Q: What does DFT-r2SCAN give for Ba5AgZn2 (I4/mcm)?
A: The formation energy is -0.14 eV/atom.

Task: estimate the DFT-r2SCAN result for Ba3Lu4O9 (R3) ((10-10) plane strained biaxially by -1.2%).
Answer: energy relative to the unstrained cell 3.404 meV/atom and mean in-plane stress, positive in tension -2.832 GPa

Q: What does DFT-r2SCAN give for NaLiZnH4 (Cmcm)?
A: The energy above hull is 22 meV/atom, the cohesive energy is 2.16 eV/atom and the density is 2.06 g/cm³.

Task: estimate the r²SCAN+rVV10 with HSE06 band edges result for XeF2 (101) grown on Ba2OTe (001).
Answer: valence offset (film less substrate) -2.15 eV and conduction offset (film less substrate) -0.686 eV

Q: What does DFT-r2SCAN give for Cu2GaAlS4 (I-42m) (temperature: 300 K)?
A: The median free path (heat carriers) is 180 nm, the median speed (heat carriers) is 2.9 km/s and the median lifetime (heat carriers) is 62 ps.

Task: estimate the DFT-r2SCAN result for Hf2Pd2Au (Cmcm).
Answer: unscreened plasma energy of free electrons 3.49 eV, lowest plasmon 12.09 eV, sunlight absorbed by an opaque piece 51 %, daylight through a 10 nm film 39 %, width of hyperbolic range 0.00 eV and mean interband ε2 from 800 to 2500 nm 32

Q: What does r²SCAN+rVV10 give for Mn3RhTe8 (R-3m)?
A: The exfoliation energy is 22.9 meV/Å², the exfoliation energy is 97 meV/atom, the exfoliation energy from a better stacking is 24.8 meV/Å², the layer states at Fermi level is 0.28 per eV per atom and the layer work function is 4.98 eV.

Task: estimate the DFT-HSE06 result for a neutral magnesium-site vacancy (V_Mg) (next to 3 Ga, 3 In and 8 Mg) in Mg7In2Ga (P3m1) (supercell size: 40 atoms, reference: pure elements) (remark: doubtful: it includes the strain energy of another functional's geometry).
Answer: formation energy -0.02 eV

Task: estimate the DFT-r2SCAN result for platinum pernitride (Pa-3).
Answer: theoretical band gap 1.66 eV

Q: What does DFT-r2SCAN give for Sc6Ir5Au (Cmmm)?
A: The states at the Fermi level per eV per atom of its element (Sc 3d) is 0.25, the states at the Fermi level per eV per atom of its element (Ir 5d) is 0.36 and the states at the Fermi level per eV per atom of its element (Au 5d) is 0.14.

Task: estimate the PET-OMat-S (machine-learned potential) result for Ag2CuIn9 (C2/m) (remark: doubtful: it relaxed to a cell whose proportions differ from the given one's by over 8%).
Answer: lowest optical phonon at the zone centre (negative if imaginary) -35.40 cm⁻¹

Task: estimate the DFT-r2SCAN result for Ac2TiO5 (Pna2_1).
Answer: volume 16.8 Å³/atom